{"formula": "tetragonal TiH2(101)/hexagonal Ba4Ta2O9(0001) interface", "xc": "r²SCAN+rVV10", "d_min (film–substrate) [Å]": 2.84, "interface dipole [eV]": 0.85}
{"formula": "Fm-3m Pd(111) on R-3m B6As(10-11), fit 2", "xc": "r²SCAN+rVV10", "d_min (film–substrate) [Å]": 2.11, "interface dipole [eV]": -0.402}
{"formula": "Fm-3m Pt(111) on R-3m KNdTe2(10-14)", "xc": "r²SCAN+rVV10", "d_min (film–substrate) [Å]": 2.66, "interface dipole [eV]": 2.03}
{"formula": "P-6m2 NbN(10-12) on Fm-3m LaN(100)", "xc": "r²SCAN+rVV10", "d_min (film–substrate) [Å]": 1.96, "interface dipole [eV]": 1.85}